r2SCAN predicts that B1 TiC has a unit cell volume of 81.25 Å³, a number of formula units Z of 4 and a volume per atom of 10.16 Å³.
SCAN predicts that rocksalt CaTe has a unit cell volume of 260.1 Å³ and a number of atoms in the cell of 8.
MACE-MPA-0+D3(BJ) (machine-learned potential) predicts that MgSc2SnO6 (P-3m1, #164) has a volume of the conventional unit cell (Z = 1) of 128.9 Å³ and a volume per atom of 12.89 Å³.
rev-vdW-DF2 predicts that CdGa2SiO6 (P-6m2) has a cell volume (Z = 1) of 118.3 Å³.
r2SCAN gives HfNb2O5 (I-4m2, #119) a cell volume V of 1853 Å³ and a number of formula units Z of 18.
r²SCAN+U+rVV10 predicts that Zn3MnO4 (Pmc21, #26) has a unit-cell volume of 193.0 Å³ and a number of formula units Z of 2.
r2SCAN gives Cs2TiBr5I (I4mm, #107) a unit-cell volume of 664.4 Å³ and a number of formula units Z of 2.
PBEsol gives pyrochlore La2Hf2O7 a cell volume of 1228 Å³, a number of formula units Z of 8 and a volume per atom of 13.96 Å³.
GFN1-xTB (tight binding) gives HfSi4C5 (P3m1) a volume of the unit cell (10 atoms) of 122.8 Å³ and a volume per atom of 12.28 Å³.
LDA predicts that KSb2 (C2/m, #12) has a unit cell volume (Z = 4) of 426.3 Å³.
r2SCAN gives WIr4 (R-3m, #166) a cell volume V (hexagonal axes, Z = 3) of 217.8 Å³.
PET-OMat-S (machine-learned potential) predicts that Ru2CoNi (P-6m2) has a unit cell volume of 49.47 Å³ and a number of formula units Z of 1.